Simulation summary

compound & space group & method & remark & result \\
\hline
TiW & P4/mmm & DFT-r2SCAN & doubtful & unit-cell volume 32.63 Å³; number of formula units Z 1; volume per atom 16.31 Å³ \\
hafnium lead oxide Hf$_3$PbO$_8$ & Immm & r2SCAN+rVV10 & - & unit cell volume (24 atoms) 308.0 Å³ \\
osbornite (TiN) & - & DFT-r2SCAN & - & volume of the conventional unit cell (8 atoms) 76.28 Å³; volume per atom 9.535 Å³ \\
zinc gallium oxide Zn$_2$Ga$_2$O$_5$ & R3m & vdW-DF3-opt1 & - & unit cell volume (hexagonal axes) 295.2 Å³; number of formula units Z 3; volume per atom 10.93 Å³ \\